DFT results

Within r²SCAN, LaCo9Ge4 (I4/mcm) is found to have a magnetic moment of 13.25 μB/formula unit.